Simulation summary

Task: estimate the DFT (r2SCAN) result for tungsten arsenide (W₅As) (P4/nmm).
Answer: magnetic moment per formula unit 0.00 μB

Q: What does DFT-PBE give for B12 Ca3 Ge4 (P2/m)?
A: The net moment per formula unit is 0.00 μB.

Task: estimate the hybrid DFT (HSE06) result for Ge3 Mg2 O8 (Pmn2₁).
Answer: M_tot per f.u. 0.00 μ_B

Q: What does DFT (r2SCAN) give for silver nickel oxide (AgNiO₃) (R3̄)?
A: The magnetic moment is 1.0 μB/formula unit.

Q: What does HSE06+D3 give for thallium silver sulfide (TlAgS) (Pnma)?
A: The total magnetic moment is 0.00 μB per formula unit.

Q: What does r²SCAN+rVV10 give for GeS₂ (germanium disulphide) (Cmmm)?
A: The net magnetisation is 0.00 μB per formula unit.

Task: estimate the MVS result for Ge1 O6 Sr2 V1 (Fm3̄m) (remark: another spin order may be lower).
Answer: total magnetic moment 1.0 μB/formula unit

Task: estimate the DFT (r2SCAN) result for the U-Ni-In compound U₂Ni₂In (P4/mbm).
Answer: total magnetic moment 0.00 μB per formula unit

Q: What does r²SCAN+SOC give for C1 Fe2 Sn1 V1 (P4/mmm) (remark: not the ground state)?
A: The total spin moment per formula unit is 4.72 μB.

Q: What does r²SCAN+rVV10 give for the Ti-Bi compound TiBi₂ (I4/mcm)?
A: The total spin moment per formula unit is 0.00 μB.

Q: What does hybrid DFT (HSE06) give for Si3F10 (Pm)?
A: The total magnetic moment per formula unit is 0.00 μB.

Task: estimate the DFT (r2SCAN) result for F2 Li6 Mg1 Mo1 O6 (Fm3̄m).
Answer: net magnetic moment 0.00 μB/formula unit

Q: What does DFT (r2SCAN) give for Ca1 Ge1 O5 Si1 (P2₁2₁2₁)?
A: The magnetic moment per formula unit is 0.00 μB.

Q: What does hybrid DFT (HSE06) give for potassium magnesium sulfide (K₂MgS₂) (Ibam)?
A: The magnetic moment is 0.00 μB per formula unit.

Q: What does DFT-PBE give for cesium chromium bromide (CsCrBr₄) (C2/c)?
A: The magnetic moment is 3.0 μB/formula unit.

Task: estimate the DFT (r2SCAN) result for YZr3Al8 (P3m1).
Answer: magnetic moment 0.00 μB/formula unit

Q: What does DFT-PBE give for Cl1 Co2 N1 (P3m1) (remark: doubtful; another spin order may be lower)?
A: The magnetic moment is 1.10 μB per formula unit.

Q: What does r²SCAN+rVV10 give for Ba2IrGa (R3m)?
A: The net magnetisation is 0.4 μB per formula unit.

Task: estimate the DFT (r2SCAN) result for calcium palladium phosphide (CaPdP) (P6₃/mmc).
Answer: magnetic moment per formula unit 0.00 μB

Q: What does DFT (r2SCAN) give for the Ca-In compound CaIn₂ (P6₃/mmc)?
A: The total spin moment is 0.00 μB/formula unit.

Task: estimate the DFT-PBEsol result for CsMnVF6 (P312) (remark: another spin order may be lower).
Answer: total magnetic moment 7.00 μB/formula unit

Task: estimate the DFT-PBEsol result for magnesium nickel boride (Mg₂Ni₆B) (Fm3̄m).
Answer: magnetic moment per formula unit 0.00 μB

Q: What does r²SCAN+rVV10 give for the Pr-Sn compound PrSn₂ (Cmmm) (remark: 4f moments left out)?
A: The total spin moment per formula unit is 0.00 μB.

Task: estimate the DFT (r2SCAN) result for the Co-Pd compound Co₂Pd (Pnma).
Answer: total magnetic moment per formula unit 4.15 μB

Q: What does hybrid DFT (HSE06) give for MnTe₂ (manganese ditelluride) (C2/m) (remark: another spin order may be lower)?
A: The magnetic moment is 3.14 μB per formula unit.

Task: estimate the r²SCAN+rVV10 result for WTe2 (Pmn21).
Answer: M_tot per f.u. 0.00 μ_B

Q: What does DFT-PBE give for SrTa₂O₆ (strontium metatantalate) (C2/m)?
A: The magnetic moment per formula unit is 0.00 μB.

Q: What does hybrid DFT (HSE06) give for Al7 B1 Ge1 O28 V7 (P1) (remark: the magnetic order is undecided)?
A: The magnetic moment per formula unit is 3.00 μB.

Task: estimate the r²SCAN+rVV10 result for titanium germanide (Ti₂Ge) (I4/mcm).
Answer: total spin moment per formula unit 0.00 μB

Task: estimate the RPBE result for ScCo2 (Fd-3m).
Answer: magnetic moment 1.9 μB/formula unit

Q: What does DFT (r2SCAN) give for ScAg2Sn (Cmcm)?
A: The magnetic moment is 0.00 μB/formula unit.

Task: estimate the r²SCAN+rVV10 result for Hg2As2PBr (C2/c).
Answer: magnetic moment 0.00 μB/formula unit